DFT-r2SCAN predicts that Cu2Pt4Co [Cmmm] has a colour CIELAB (L*) of 85, a colour CIELAB (a*) of 1, a colour CIELAB (b*) of 4 and a colour CIELAB (C*) of 4.

DFT-r2SCAN predicts that CaAg10Zn2 [Fmmm] has a shear modulus of 24.9 GPa, a Young's modulus of 68.2 GPa, a Poisson ratio of 0.37, a density of 8.76 g/cm³, a hydrostatic bulk modulus of 89.1 GPa and a universal anisotropy index of 0.72.

DFT-r2SCAN gives hexagonal close-packed Zr(11-20) surface a work function of 3.1 eV. When Zr (P63/mmc) is measured, the work function is 4.09 eV.

DFT-r2SCAN predicts that Nb4Sn3 [I4/mmm] has a lattice constant a of 3.605 Å, a lattice constant c of 21.13 Å, a density of 8.799 g/cm³, a mean distance to the nearest neighbour of 2.928 Å and a shortest distance between two atoms of 2.920 Å.

DFT-PBEsol gives MoW [Cmmm] a mean energy of a set of vacancies of 3.25 eV.

WC gives Ru3WNbTa [P4mm] a density of states within about 0.2 eV of the Fermi level of 0.904 states/eV per atom.

DFT-r2SCAN gives FeTaTi3 [C2/m] a calculated band gap with spin-orbit coupling of 0.00 eV.

r2SCAN+rVV10 gives C6H8CaN2O8S2 [P-1] a nearest neighbours (O–H) of 0.97 Å, a nearest neighbours (C–O) of 1.25 Å, a nearest neighbours (C–N) of 1.31 Å, a nearest neighbours (C–S) of 1.72 Å and a nearest neighbours (Ca–O) of 2.32 Å.

DFT-r2SCAN gives CoNdSi3 [I4mm] (remark: without LO-TO splitting) a highest zone-center phonon of 377 cm⁻¹.

r2SCAN+U predicts that NaPuMoO8S [I-4] has an energy above hull of 0.0 meV/atom and a density of 5.66 g/cm³.

DFT-r2SCAN gives GaAg2SbS4 [Pmn21] a rms displacement at 298 K (Ag, a) of 0.165 Å, a rms displacement at 298 K (Ag, b) of 0.182 Å, a rms displacement at 298 K (Ag, c) of 0.167 Å, a rms displacement at 298 K (Ga, a) of 0.099 Å, a rms displacement at 298 K (Ga, b) of 0.123 Å and a rms displacement at 298 K (Ga, c) of 0.119 Å.

r2SCAN+rVV10 gives rhombohedral Bi2Te3 [R-3m] a thermal pressure at 300 K (a) of 1.4 MPa/K, a thermal pressure at 300 K (b) of 1.4 MPa/K and a thermal pressure at 300 K (c) of 0.93 MPa/K.

DFT-r2SCAN predicts that Er2Cr2C3 [C2/m] has a volume of 13 Å³ per atom.

r2SCAN with HSE06 band edges gives O vacancy in HfO2 [P42/nmc] (remark: further charges may be stable) an emission width at 300 K (hole capture at charge 0) of 0.66 eV.

r2SCAN+U shifted to the HSE06 gap gives CrSbF4 [Pmn21] a calculated onset above band gap of 0.45 eV, an onset of direct absorption at 10 per μm of 2.19 eV, a direct absorption at 589 nm of 0.00 per μm and an efficiency of an ideal solar cell 0.5 μm thick by direct absorption of 14.5 %.

MACE-MPA-0 (machine-learned potential) predicts that PdAuAl4 [P4/mmm] has an elastic constant C44 of 51.91 GPa, a Poisson's ratio (Hill average) of 0.331, a longitudinal speed of sound in a polycrystal of 5.060 km/s, a transverse speed of sound in a polycrystal of 2.544 km/s and an elastic Debye temperature of 324.4 K.

GW (G0W0@HSE06) predicts that C8H6F3NO [P-1] (at 1.5 GPa) has a calculated smallest direct gap of 6.115 eV.

HSEsol predicts that a (110) film of Zr8Sn (about 14 Å thick ({100} on the underlying cubic axes)) has a work function of 4.0 eV.

r2SCAN+rVV10 gives C6H17Cl3GeO2P2 [P-1] a mean Bader charge (Ge) of 1.10 e, a mean Bader charge (H) of 0.12 e, a mean Bader charge (C) of -0.77 e, a mean Bader charge (P) of 3.19 e, a mean Bader charge (O) of -1.50 e and a mean Bader charge (Cl) of -0.65 e.

DFT-r2SCAN gives SbO2 [Pna21] (remark: signs depend on the cell's orientation) a piezoelectric stress coefficient (e15) of -0.56 C/m², a piezoelectric stress coefficient (e24) of 0.21 C/m², a piezoelectric stress coefficient (e31) of 0.10 C/m², a piezoelectric stress coefficient (e32) of 0.31 C/m² and a piezoelectric stress coefficient (e33) of 0.21 C/m².

r2SCAN+U predicts that Ag2Fe(BO3)2 [P-1] has a formation energy of -1.6 eV per atom.

PBEsol, with HSE06's band energies gives ScAlCO [P63mc] a weighted hole mobility, the mobility times the density-of-states mass to the power 3/2 of 130 cm²/(V s) and a hole mobility in the basal plane, where the crystal is tetragonal, trigonal or hexagonal of 77 cm²/(V s).

r2SCAN with HSE06 band edges predicts that a Si-on-Mg antisite in olivine-type Mg2SiS4 (site 4a at 0 0 0, in the growth that favours it most) has a formation energy with Fermi level in mid gap of 1.84 eV.

DFT (LDA) gives a neutral missing Co atom in Co2IrSc4 [R-3m] (28-atom cell) a density of states within about 0.4 eV of the Fermi level of 0.632 states/eV per atom.

DFT-r2SCAN gives CaTiB2O6 [R-3] (at 600 K) a frequency below which heat is carried (50%) of 104 cm-1 and a frequency below which heat is carried (90%) of 280 cm-1.

DFT-r2SCAN predicts that Rb2Hg7 [P-3m1] has a resistivity at 300 K (a) of 73 μΩ cm and a resistivity at 300 K (c) of 72 μΩ cm.

DFT-PBEsol gives Al5NiLa3 [P-62m] a lowest optical phonon at the zone centre (negative if imaginary) of 89.03 cm⁻¹, a resistivity from phonons at 300 K (in the basal plane) of 108.4 μΩ cm, a resistivity from phonons at 300 K (along c) of 86.64 μΩ cm, an electron-phonon coupling constant λ of 0.559 and an electrons' mean free path at 300 K of 2.426 nm.

DFT-r2SCAN predicts that an a-SiO2/mostly crystalline HfO2 interface with a 75/25 La/Rb mixed-oxide layer (remark: a learned potential made the glass) has a threshold shift of -1.153 V, an added thickness of 2.941 Å and an energy per cation from its crystalline oxide of -0.828 eV.

DFT-r2SCAN predicts that K2(H6TeO6)(NO3)2·2H2O [P21/c] has a formation energy of -1.0 eV per atom.

DFT-HSE06 gives NiYCaO4 [I4mm] a sizes of the largest moments within atomic spheres (Ni) of 1.09 μB.

r2SCAN with HSE06 band edges gives interstitial Sc in YScO3 [Ibca] a transition level above valence band (+3/+2) of 4.01 eV, a transition level below conduction band (+3/+2) of 1.61 eV, a transition level above valence band (+2/+1) of 4.51 eV, a transition level below conduction band (+2/+1) of 1.11 eV and a transition level above valence band (+1/0) of 4.58 eV.

r2SCAN+rVV10 with HSE06 band edges predicts that a Na atom occupying a Ba lattice site in PtBaCl6 [C2/c] (in equilibrium with the phases into which the crystal would decompose) (remark: further charges may be stable) has a formation energy with Fermi level in mid gap of 1.11 eV.